Simulation summary

At the vdW-DF level, ZrSi₂C₃ (space group Imm2) (uniaxial strain ∥ [010]: +1.5%) shows a calculated smallest direct gap of 0.585 eV.

At the r2SCAN with HSE06's shift level, amorphous Se-S-Ge (30 at.% S and 13 at.% Ge, balance Se) (remark: a learned potential made the glass) shows a refractive index at 1550 nm of 2.360.

According to r2SCAN meta-GGA, NiPt2Si2 (space group P-1) has an elastic constant (C44) of 46.5 GPa, an elastic constant (C55) of 18.4 GPa, an elastic constant (C66) of 80.7 GPa, an elastic constant (C14) of 2.8 GPa, an elastic constant (C15) of -4.2 GPa and an elastic constant (C16) of -0.8 GPa.

At the r2SCAN meta-GGA level, YCoZn11 (space group C2/m) shows a density of 7.49 g/cm³.

At the r2SCAN meta-GGA level, CoNiAl₂ (space group Pmma) (biaxial ε∥ = -1%, (010) plane) shows a longest distance from Co to its first shell of neighbours of 2.454 Å and a strain normal to the (010) plane of 1.189 %.

According to r2SCAN meta-GGA, Ca₄DyO(BO₃)₃ (space group Cm) (remark: signs depend on the cell's orientation) has a piezoelectric stress coefficient (e11) of 0.25 C/m², a piezoelectric stress coefficient (e12) of 0.48 C/m², a piezoelectric stress coefficient (e13) of -0.19 C/m², a piezoelectric stress coefficient (e15) of 0.24 C/m², a piezoelectric stress coefficient (e24) of 0.26 C/m² and a piezoelectric stress coefficient (e26) of 0.62 C/m².

According to r2SCAN meta-GGA, arsenopyrite-type FeAsTe (calculated at 600 K) has a median free path (heat carriers) of 43 nm, a median speed (heat carriers) of 3.0 km/s and a median lifetime (heat carriers) of 14 ps.

According to r2SCAN meta-GGA, CaBiRh₂O₆ (space group R3) has a magnetisation of 0.070 T and a spin polarisation at Fermi level of 22 %.

According to r2SCAN meta-GGA, Sr₂CaAg₃Sn₄ (space group P4̄m2) has a volume of 27.4 Å³/atom.

According to r2SCAN with HSE06 band edges, O vacancy in Sr2MgUO6 (space group P21/c) (site 4e at 0.18 0.21 0.46) (remark: further charges may be stable) has a zero phonon line (hole capture at charge +1) of 2.42 eV, a relaxation energy (hole capture at charge +1) of 0.86 eV, a mean phonon energy (hole capture at charge +1) of 71 meV, a lower bound on the Huang Rhys factor (hole capture at charge +1) of 12.2, a classical barrier to nonradiative capture (hole capture at charge +1) of 0.70 eV and an emission peak if radiative (hole capture at charge +1) of 1.56 eV.

At the r2SCAN meta-GGA level, Ag₅BiSe₆ (space group C2/m) shows a formation energy of -0.14 eV/atom.

At the r2SCAN+U level, Sr3Fe3NbSi2O14 (space group P321) (at 300 K) shows a lattice thermal conductivity (a) of 1.1 W/(m K), a lattice thermal conductivity (b) of 1.1 W/(m K) and a lattice thermal conductivity (c) of 1.7 W/(m K).

At the r2SCAN+rVV10 level, PaTe₃ (space group P2₁/m) shows a site moments (Pa) of 0.53 μB.

According to r2SCAN meta-GGA, Zr₄GaC₂S (space group P6̄m2) has a states at the Fermi level of 0.24 per eV per atom.

According to HSEsol, NbSn₂ (space group I4/mmm) has a density of states within about 0.2 eV of the Fermi level of 0.310 states/eV per atom and a mean Fermi velocity of 7.319 10⁵ m/s.

At the r2SCAN meta-GGA level, SrLaPd₄Sn₂ (space group P6̄m2) shows a shear modulus of 29.0 GPa, a Young's modulus of 75.6 GPa, a Poisson ratio of 0.31, a density of 8.00 g/cm³, a hydrostatic bulk modulus of 59.2 GPa and a universal anisotropy index of 0.67.